Calculated properties

| Formula | Space group | Case | Method | Product of resistivity and electron mean free path along the c direction [10⁻¹⁶ Ω m²] |
|---|---|---|---|---|
| Au2In3Ag | P-4m2 | - | DFT-PBEsol | 11.71 |
| Nb2Si | I4/mcm | - | DFT-PBEsol | 13.76 |
| PdNiAgIn2 | P3m1 | at 4 GPa | DFT-r2SCAN | 9.431 |
| BaAuGe3 | I4mm | - | DFT-r2SCAN | 69.17 |